Simulation summary

r²SCAN+rVV10 predicts that At3 Ir1 [C2/m] has a unit cell volume of 567.4 Å³ and a number of atoms in the cell of 16. GGA-PBEsol gives Cs2 S3 Te1 Y2 [P3m1] a unit cell volume of 240.3 Å³, a number of atoms in the cell of 8 and a volume per atom of 30.04 Å³. r2SCAN meta-GGA predicts that Au1 Ca3 Zn3 [C2/m] has a unit cell volume of 673.4 Å³ and a number of formula units Z of 4. WC gives Cd1 Ga4 O8 Zn1 [F-43m] a unit cell volume of 621.5 Å³ and a number of formula units Z of 4. vdW-DF-cx predicts that PdCuAuIn [Pmmm] has a unit cell volume of 64.26 Å³, a number of formula units Z of 1 and a volume per atom of 16.06 Å³. DFT-LDA predicts that CaGaAlSe2S2 [P21] has a unit cell volume (Z = 2) of 327.2 Å³. PET-OMat-S (machine-learned potential) gives Al3 Cu1 Nb2 [P6_3/mmc] a unit cell volume of 183.7 Å³ and a number of atoms in the cell of 12. HSE06 hybrid DFT gives Ca6 S2 Se3 Te1 [C2/m] a unit cell volume of 629.4 Å³ and a number of atoms in the cell of 24. SevenNet-l3i5 (machine-learned potential) gives Ba1 O6 Pb1 Zr2 [P4/mmm] a unit cell volume (10 atoms) of 151.8 Å³ and a volume per atom of 15.18 Å³. r²SCAN+rVV10 predicts that Ni1 Sb3 [Im-3] has a unit cell volume (32 atoms) of 765.1 Å³ and a volume per atom of 23.91 Å³. r2SCAN meta-GGA predicts that Bi1 Ga1 O3 [Pmc2_1] has a unit cell volume (10 atoms) of 128.6 Å³. r2SCAN meta-GGA predicts that H1 Nb5 Si3 [I4/mcm] has a unit cell volume (36 atoms) of 521.3 Å³. PET-OMat-S (machine-learned potential) predicts that Fe1 S1 Se1 [P2_13] has a unit cell volume of 173.7 Å³ and a number of formula units Z of 4. r2SCAN meta-GGA gives Ag3 Na1 S2 Se2 Zr1 [Cmm2] a unit cell volume (Z = 2) of 477.7 Å³. r²SCAN+rVV10 predicts that Cu2 Ga1 Pt1 Sc4 [R-3m] has a unit cell volume (hexagonal axes, Z = 3) of 417.4 Å³ and a volume per atom of 17.39 Å³. SevenNet-0 (machine-learned potential) gives Ba2 F6 Sn1 [Immm] a unit cell volume of 348.9 Å³, a number of formula units Z of 2 and a volume per atom of 19.38 Å³.